Simulation summary

1. Ta2Fe3Ga in P63/mmc: DFT-r2SCAN elastic constant C11 373 GPa, elastic constant C12 105 GPa, elastic constant C13 95.6 GPa, elastic constant C33 354 GPa, elastic constant C44 73.9 GPa
2. SnGe2F6 in C2/c: r2SCAN+rVV10 elastic constant C46 2.3 GPa